First-principles data

DFT (r2SCAN) gives orthorhombic Y₂Mg₃Al₂ in Cmmm, orthorhombic a unit cell volume (14 atoms) of 334.0 Å³.
r2SCAN+rVV10 predicts that monoclinic SrGe₃Se₄ in Pm, monoclinic has a unit cell volume (8 atoms) of 197.1 Å³.
DFT-PBEsol gives rhombohedral GaAl₄PAs₄ in R3m, rhombohedral a unit cell volume (hexagonal axes) of 670.9 Å³ and a number of formula units Z of 3.
DFT-PBEsol gives monoclinic Si₂GeN₄ in P2₁/m, monoclinic a cell volume V of 155.2 Å³ and a number of formula units Z of 2.
vdW-DF predicts that delta′-NbN in P63/mmc has a volume of the unit cell of 44.56 Å³ and a number of atoms in the cell of 4.
RPBE gives RhNi2Al3 in P-3m1 a unit cell volume of 77.76 Å³ and a number of atoms in the cell of 6.
N12 predicts that Au2Ag8InSb in C2/m has a cell volume of 432.5 Å³ and a number of atoms in the cell of 24.
DFT (r2SCAN) predicts that tetragonal RaAuSF in P4/nmm, tetragonal has a cell volume V of 177.6 Å³ and a number of atoms in the cell of 8.
hybrid DFT (HSE06) predicts that orthorhombic InSn in Pmmn, orthorhombic has a unit cell volume of 107.3 Å³ and a number of atoms in the cell of 4.
MACE-MPA-0 (machine-learned potential) predicts that orthorhombic LuScFe₄C₄ in F222, orthorhombic has a unit-cell volume (Z = 4) of 425.7 Å³.
DFT (r2SCAN) predicts that tetragonal W₂Mn₅AlB₂ in P4/mbm, tetragonal has a unit-cell volume of 224.8 Å³ and a number of atoms in the cell of 20.
DFT-PBEsol predicts that InAl2P3 in I-4m2 has a cell volume V (12 atoms) of 263.7 Å³.
DFT-PBEsol predicts that orthorhombic Au₄BrCl₃ in Imm2, orthorhombic has a conventional cell volume of 407.2 Å³, a number of formula units Z of 2 and a volume per atom of 25.45 Å³.
MACE-MPA-0 (machine-learned potential) gives tetragonal Pb₂CaTa₃O₉ in P4/mmm, tetragonal a unit cell volume (15 atoms) of 201.3 Å³.
DFT (r2SCAN) gives orthorhombic ZrTaMn in Imma, orthorhombic a unit-cell volume (Z = 4) of 217.8 Å³ and a volume per atom of 18.15 Å³.
DFT (r2SCAN) gives rhombohedral La₃C in R-3m, rhombohedral a cell volume (hexagonal axes) of 368.3 Å³ and a number of atoms in the cell of 12.